Cs3NiO6 (space group P-1) by r²SCAN+U => formation energy -1.1 eV/atom
NaLiGa2Te4 (space group C2) by r²SCAN+rVV10 => formation energy -0.7 eV/atom
TiOBr (space group Pmmn) by HSE06+D3 => formation energy -2.4 eV/atom
Ni2ZnSb (space group Fm-3m) by DFT (r2SCAN) => formation energy -0.1 eV/atom
Sr2Cu3O5 (strontium copper oxide) (space group Immm) by rev-vdW-DF2 => formation energy -1.6 eV/atom
Rb4CrAsP2 (space group I4/m) by r²SCAN+rVV10 => formation energy -0.4 eV/atom
Sr2RuFeO6 (strontium ruthenium iron oxide) (space group Fm-3m) by DFT-PBE (remark: not the ground state) => formation energy -1.9 eV/atom
intermetallic LuPb2 (space group I4/mmm) by r²SCAN+rVV10 => formation energy -0.2 eV/atom
Ni3O (nickel oxide) (space group P6322) by DFT-PBEsol => formation energy 0.0 eV/atom
Cs3InI4 (cesium indium iodide) (space group R3m), no spin by r²SCAN+rVV10 => formation energy -1.5 eV/atom
FeLi2SiO4 (space group I-4) by r²SCAN+U => formation energy -2.5 eV/atom
CrTiF5 (chromium titanium fluoride) (space group C2/c) by r²SCAN+U+rVV10 => formation energy -3.2 eV/atom
Sr2CrRuO6 (strontium chromium ruthenium oxide) (space group Cmc21) by r²SCAN+U => formation energy -2.4 eV/atom
intermetallic BaGa3Al2 (space group I4/mmm) by DFT (r2SCAN) => formation energy -0.3 eV/atom
CoFeSiO4 (space group Imma) by r²SCAN+U => formation energy -2.1 eV/atom
TiTaNb2 (space group P4mm) by DFT (r2SCAN) => formation energy 0.0 eV/atom
Sr2FeIrO6 (strontium iron iridium oxide) (space group C2/m) by PBE+U => formation energy -2.1 eV/atom
NH4IBr2 (space group P-42m) by HSE06+D3 => formation energy -0.5 eV/atom
Sm4O4Se3 (space group Amm2) by DFT-PBE => formation energy -2.8 eV/atom
WMoN (tungsten molybdenum nitride) (space group R3m) by DFT (r2SCAN) => formation energy -0.2 eV/atom
KNb4O6 (potassium niobium oxide) (space group P4/mmm) by DFT-PBE => formation energy -2.3 eV/atom
half-Heusler PdScSb by PET-OMat-S (machine-learned potential) => formation energy -1.0 eV/atom
Ni3PdSi4 (space group Pm) by DFT-PBE => formation energy -0.5 eV/atom
LiIS3 (space group P63) by DFT-PBEsol (remark: doubtful) => formation energy -0.3 eV/atom
intermetallic VZn6 (space group C2/m) by DFT (r2SCAN) => formation energy 0.0 eV/atom
Hf3B4Bi3 (space group P-3m1) by r²SCAN+rVV10 => formation energy -0.6 eV/atom
HfTaVO6 (space group P312) by DFT-PBE => formation energy -2.8 eV/atom
NH4I7 (space group R3m) by DFT (r2SCAN) => formation energy -0.2 eV/atom
BaAu2SnSe4 (barium gold tin selenide) (space group I222) by DFT-PBE => formation energy -0.7 eV/atom
Sc2TaNbO8 (scandium tantalum niobium oxide) (space group Cmmm), 2 + 2 superlattice by RPBE (remark: doubtful: it includes the strain energy of another functional's geometry) => formation energy -2.9 eV/atom
Li2CuTaS4 (lithium copper tantalum sulfide) (space group P-42m) by DFT (r2SCAN) => formation energy -1.1 eV/atom
CsGd2F7 (cesium gadolinium fluoride) (space group Cmmm) by DFT (r2SCAN) => formation energy -4.1 eV/atom